DFT results

KNaEuNbO5 [P4/nmm] by r2SCAN meta-GGA → shear modulus 41.4 GPa, Young's modulus 107 GPa, Poisson ratio 0.29, density 4.85 g/cm³, hydrostatic bulk modulus 81.2 GPa, universal anisotropy index 0.67
B27-titanium monoboride by r2SCAN meta-GGA → shear modulus 202 GPa, Young's modulus 462 GPa, Poisson ratio 0.14, density 4.60 g/cm³, hydrostatic bulk modulus 215 GPa, universal anisotropy index 0.10; vs experiment: Young's modulus = 371 GPa, density = 4.52 g/cm³
La2Ir4InSb3 [P-4m2] by r2SCAN meta-GGA → shear modulus 39.1 GPa, Young's modulus 107 GPa, Poisson ratio 0.37, density 11.7 g/cm³, hydrostatic bulk modulus 140 GPa, universal anisotropy index 0.41
C16H14FeN6S4 [P-1] by r²SCAN+rVV10 → shear modulus 7.0 GPa, Young's modulus 18.7 GPa, Poisson ratio 0.33, density 1.63 g/cm³, hydrostatic bulk modulus 17.0 GPa, universal anisotropy index 4.5
Rh3Ga2S2 [R-3m] by r2SCAN meta-GGA → shear modulus 62.3 GPa, Young's modulus 160 GPa, Poisson ratio 0.28, density 7.62 g/cm³, hydrostatic bulk modulus 123 GPa, universal anisotropy index 0.42
NiPdP4 [P2/c] by r²SCAN+rVV10 → shear modulus 71 GPa, Young's modulus 178 GPa
full-Heusler Ba2AuSb by r²SCAN+rVV10 → shear modulus 19 GPa, Young's modulus 50 GPa
Hf8C4N3 [C2/m] by r2SCAN meta-GGA → shear modulus 171 GPa, Young's modulus 414 GPa, Poisson ratio 0.21, density 13.1 g/cm³, hydrostatic bulk modulus 239 GPa, universal anisotropy index 0.00
PrNi2Si2 [I4/mmm] by r2SCAN meta-GGA → shear modulus 73.7 GPa, Young's modulus 186 GPa, Poisson ratio 0.27, density 6.59 g/cm³, hydrostatic bulk modulus 132 GPa, universal anisotropy index 0.27
alpha-boron trioxide by r2SCAN meta-GGA → shear modulus 50 GPa, Young's modulus 113 GPa; vs experiment: B2O3 (amorphous): shear modulus = 6.4 GPa (solid-like (unrelaxed) modulus of the glass), Young's modulus = 17.4 GPa (293 K)
half-Heusler HoPdBi by r2SCAN meta-GGA → shear modulus 42.9 GPa, Young's modulus 111 GPa, Poisson ratio 0.29, density 10.8 g/cm³, hydrostatic bulk modulus 89.6 GPa, universal anisotropy index 0.02
C12H20N2O6 [P-1] by r²SCAN+rVV10 → shear modulus 8.1 GPa, Young's modulus 20.7 GPa, Poisson ratio 0.28, density 1.49 g/cm³, hydrostatic bulk modulus 13.5 GPa, universal anisotropy index 6.0
CaZn3Fe8O16 [C2] by r²SCAN+U → shear modulus 74 GPa, Young's modulus 195 GPa
SrPt2As2 [P21/c] by r2SCAN meta-GGA → shear modulus 32.1 GPa, Young's modulus 87.4 GPa, Poisson ratio 0.36, density 10.4 g/cm³, hydrostatic bulk modulus 104 GPa, universal anisotropy index 0.24
Bi2O2Te [I4/mmm] by r2SCAN meta-GGA → shear modulus 35 GPa, Young's modulus 92 GPa
Fe2Rh3Al [P-3m1] by r2SCAN meta-GGA → shear modulus 87 GPa, Young's modulus 230 GPa